1. Y₂Si (No. 63): r2SCAN, harmonic ratio of the lowest phonon gap's upper edge to its lower (1 if there is no gap) by r2SCAN 1.19, zero-point energy by r2SCAN 29.8 meV per atom, vibrational entropy at 298 K by r2SCAN 105.3 J/(mol K)
2. ThTiO4 (I41/a): r2SCAN, harmonic ratio of the lowest phonon gap's upper edge to its lower (1 if there is no gap) by r2SCAN 1.04, zero-point energy by r2SCAN 64.2 meV per atom, vibrational entropy at 298 K by r2SCAN 123.6 J/(mol K)
3. LaTmO₂Te (No. 107): r2SCAN, harmonic ratio of the lowest phonon gap's upper edge to its lower (1 if there is no gap) by r2SCAN 1.5, zero-point energy by r2SCAN 43.0 meV per atom, vibrational entropy at 298 K by r2SCAN 154.0 J/(mol K)
4. K3BS3 (P21/c): r2SCAN, harmonic ratio of the lowest phonon gap's upper edge to its lower (1 if there is no gap) by r2SCAN 1.32, zero-point energy by r2SCAN 41.8 meV per atom, vibrational entropy at 298 K by r2SCAN 238.0 J/(mol K)
5. Lu₂UO₆ (No. 71): r2SCAN, harmonic ratio of the lowest phonon gap's upper edge to its lower (1 if there is no gap) by r2SCAN 1, zero-point energy by r2SCAN 61.0 meV per atom, vibrational entropy at 298 K by r2SCAN 190.8 J/(mol K)
6. K2ThCl6 (P-62m): r2SCAN+rVV10, harmonic ratio of the lowest phonon gap's upper edge to its lower (1 if there is no gap) by r2SCAN 1, zero-point energy by r2SCAN 27.5 meV per atom, vibrational entropy at 298 K by r2SCAN 330.3 J/(mol K)
7. MgNi3O4 (Pm-3m): harmonic phonons (r2SCAN, with PBEsol+U's Born charges) ratio of the lowest phonon gap's upper edge to its lower (1 if there is no gap) by r2SCAN 1, zero-point energy by r2SCAN 63.2 meV per atom, vibrational entropy at 298 K by r2SCAN 139.2 J/(mol K), harmonic heat capacity at 298 K by r2SCAN 158.4 J/(mol K), harmonic heat capacity per volume at 298 K by r2SCAN 3.62 MJ/(m³·K)
8. Na4Sr(CN2)3 (Im-3m): r2SCAN, harmonic ratio of the lowest phonon gap's upper edge to its lower (1 if there is no gap) by r2SCAN 1.11, zero-point energy by r2SCAN 83.7 meV per atom, vibrational entropy at 298 K by r2SCAN 358 J/(mol K)